Simulation summary

Compound  Space group  Theory  Result
bcc Fe  -  LDA  cell volume V 20.84 Å³; number of atoms in the cell 2
trigonal InGa5P2Sb4  P3m1, No. 156  PBEsol  cell volume V 318.3 Å³; number of formula units Z 1; volume per atom 26.53 Å³
trigonal Ti2PtAl  P3m1, No. 156  PET-MAD-S 1.6 (machine-learned potential)  cell volume V (Z = 1) 64.12 Å³; volume per atom 16.03 Å³
rhombohedral Li2B  R-3m, No. 166  r2SCAN  cell volume V (hexagonal axes) 262.7 Å³; number of atoms in the cell 18
monoclinic Hg5ZnS4TeSe  Pm, No. 6  PET-MAD-S 1.6 (machine-learned potential)  cell volume V (Z = 1) 323.0 Å³; volume per atom 26.92 Å³
tetragonal YPt2Sn2  P4/nmm, No. 129  r2SCAN  cell volume V (Z = 2) 217.5 Å³
trigonal ordered HgS0.375Se0.125Te0.5  P3m1, No. 156  PBEsol  cell volume V 484.4 Å³; number of atoms in the cell 16
cubic ordered Mg0.25Zn0.75S  P-43m, No. 215  r2SCAN+rVV10  cell volume V (8 atoms) 160.9 Å³; volume per atom 20.11 Å³
WZ AlAs  -  r2SCAN  cell volume V (4 atoms) 91.50 Å³
tetragonal BaPd2Al2  P4/nmm, No. 129  r2SCAN  cell volume V 215.5 Å³; number of atoms in the cell 10
antipolar orthorhombic ZrO2  -  rigid-ion Morse (force field)  cell volume V 272.8 Å³; number of atoms in the cell 24
monoclinic Sr2Pt3Al9  C2/c, No. 15  r2SCAN  cell volume V (Z = 4) 990.1 Å³; volume per atom 17.68 Å³
orthorhombic CeReFeB6  Pmmm, No. 47  r2SCAN  cell volume V (18 atoms) 171.4 Å³
trigonal EuGeSb2  P3m1, No. 156  PBEsol  cell volume V (4 atoms) 129.5 Å³
monoclinic In6P4SbAs  Cm, No. 8  r2SCAN  cell volume V 662.5 Å³; number of formula units Z 2
BaMn2Cr2F12  Pn-3m  r2SCAN  cell volume V 518.8 Å³; number of atoms in the cell 34
cubic In3GaN4  P-43m, No. 215  PBEsol  cell volume V 115.3 Å³; number of formula units Z 1
Heusler ZrNi2Al  -  PBEsol  cell volume V (16 atoms) 222.1 Å³
trigonal Zn2Al2Se5  P-3m1, No. 164  SevenNet-l3i5+D3(BJ) (machine-learned potential)  cell volume V (Z = 1) 199.8 Å³; volume per atom 22.20 Å³
monoclinic B2SbAs  Pm, No. 6  PBEsol  cell volume V (Z = 3) 188.8 Å³; volume per atom 15.73 Å³
InGa3O6  Cm  SevenNet-l3i5 (machine-learned potential)  cell volume V (20 atoms) 236.2 Å³
tetragonal ordered In0.25Ga0.5Al0.25Sb  P-42m, No. 111  PBEsol  cell volume V (8 atoms) 241.0 Å³
monoclinic CaB2O4  P2_1/c, No. 14  r2SCAN+U  cell volume V (56 atoms) 502.3 Å³
monoclinic Ag2SO3  P2_1/c, No. 14  r2SCAN  cell volume V (Z = 4) 351.4 Å³
monoclinic Li4VCO6  C2, No. 5  MACE-MPA-0 (machine-learned potential)  cell volume V (24 atoms) 246.3 Å³
B20 MnSi  -  PBEsol  cell volume V 89.37 Å³; number of formula units Z 4; volume per atom 11.17 Å³
tetragonal Nb3Mo2Ru  P4/mmm, No. 123  r2SCAN  cell volume V (6 atoms) 98.45 Å³; volume per atom 16.41 Å³
monoclinic ordered Sn1.5Si1.5N4  Pm, No. 6  PET-OMAD-S (machine-learned potential)  cell volume V (14 atoms) 185.1 Å³
orthorhombic VPd  Pmma, No. 51  LDA  cell volume V (Z = 2) 53.20 Å³
hexagonal Ge3C  P6_3mc, No. 186  r2SCAN  cell volume V 137.1 Å³; number of atoms in the cell 8
Ta8B3C  P422  MACE-MPA-0 (machine-learned potential)  cell volume V 163.1 Å³; number of formula units Z 1
A-type Y2O3  -  HSE12  cell volume V (Z = 1) 66.96 Å³